When Sr$_{2}$Mg$_{2}$AuP$_{3}$ [P6$_{3}$/mmc, #194] is calculated with DFT-r2SCAN, the cell volume (Z = 2) is 371.7 Å³. We ran DFT-PBE on Ca$_{3}$HfZr$_{2}$O$_{9}$ [Cmmm, #65] and found that its cell volume is 422.6 Å³ and its number of atoms in the cell is 30. When InSiTe$_{3}$ [P$\bar{3}$1m, #162] is calculated with MACE-MPA-0+D3(BJ) (machine-learned potential), the cell volume is 307.6 Å³ and the number of formula units Z is 2. We ran DFT-HSE06 on WMoRu$_{5}$Ag [Amm2, #38] and found that its cell volume (16 atoms) is 225.5 Å³.